{"formula": "YPO4·2H2O", "sg": "C2/c, no. 15", "xc": "r2SCAN+rVV10", "rms displacement along one axis at 0 K (Y) [Å]": 0.036, "rms displacement along one axis at 0 K (H) [Å]": 0.135, "rms displacement along one axis at 0 K (P) [Å]": 0.041, "rms displacement along one axis at 0 K (O) [Å]": 0.063}
{"formula": "AgAlSiS4", "sg": "I-4, no. 82", "xc": "GGA-PBEsol", "remark": "without LO-TO splitting", "top optical phonon [cm-1]": 518}
{"formula": "RbKGeSeS2", "sg": "C2/m", "xc": "r2SCAN+rVV10", "nearest neighbours (Ge–S) [Å]": 2.15, "nearest neighbours (Ge–Se) [Å]": 2.30, "nearest neighbours (K–S) [Å]": 3.19, "nearest neighbours (Rb–S) [Å]": 3.36}
{"formula": "BP(110) [F-43m]/GaN(110) [F-43m]", "xc": "r2SCAN+rVV10 with dielectric-dependent hybrid r2SCAN band edges", "valence offset (film less substrate) [eV]": 2.33}
{"formula": "Rh2SiSb", "sg": "P21/m", "xc": "r2SCAN meta-GGA", "plasma frequency [eV]": 3.79, "rms Fermi velocity [×10⁵ m/s]": 7.24, "resistivity times mean free path [×10⁻¹⁶ Ω m²]": 25.4, "lowest plasma frequency [eV]": 2.51, "highest plasma frequency [eV]": 5.05, "resistivity times mean free path along best axis [×10⁻¹⁶ Ω m²]": 14.7}
{"formula": "Ir3Rh", "sg": "P6_3/mmc, no. 194", "xc": "BLYP", "density of states within about 0.4 eV of the Fermi level [states/eV per atom]": 1.198}
{"formula": "ZrOSe", "sg": "P213", "xc": "r2SCAN meta-GGA", "largest longitudinal e [C/m²]": 0.39, "largest longitudinal d [pC/N]": 3.3, "largest shear d [pC/N]": 5.7, "size of hydrostatic d [pC/N]": 0.0, "largest longitudinal g [mV m/N]": 19.5, "largest thickness coupling k2 [%]": 0.4}
{"formula": "MgCN2", "sg": "P63/mmc", "case": "electrons", "xc": "r2SCAN with spin–orbit coupling", "highest power factor over relaxation time (300 K) [×10¹⁰ W/(m K² s)]": 15, "highest power factor over relaxation time (600 K) [×10¹⁰ W/(m K² s)]": 46, "highest power factor over relaxation time (900 K) [×10¹⁰ W/(m K² s)]": 82}
{"formula": "Mg4CdS5", "sg": "I-4m2", "case": "S vacancy, site 4f at 0 0.5 0.05, in the growth that favours it most", "xc": "r2SCAN with HSE06 band edges", "formation energy with Fermi level at valence band top (charge +2) [eV]": -1.44, "formation energy with Fermi level at valence band top (charge +1) [eV]": 0.50, "formation energy with Fermi level at valence band top (charge 0) [eV]": 1.83, "formation energy with Fermi level at valence band top (charge -1) [eV]": 5.55, "formation energy with Fermi level at valence band top (charge -2) [eV]": 9.59}
{"formula": "copper divanadate (Cu2V2O7)", "sg": "C2/m, no. 12", "xc": "r2SCAN meta-GGA", "elastic constant (C46) [GPa]": 16.6}
{"formula": "aluminium orthovanadate (AlVO4)", "sg": "I-4, no. 82", "xc": "r2SCAN meta-GGA", "remark": "signs depend on the cell's orientation", "Pockels coefficient (r51) [pm/V]": -2.45, "Pockels coefficient (r13) [pm/V]": -2.21, "Pockels coefficient (r41) [pm/V]": -0.31, "Pockels coefficient (r63) [pm/V]": -0.31}
{"formula": "Ca2SnS4", "sg": "Fdd2, no. 43", "xc": "DD-r2SCANH with spin-orbit coupling", "excess of the least direct gap over the band gap by DD-r2SCANH [eV]": 0.14}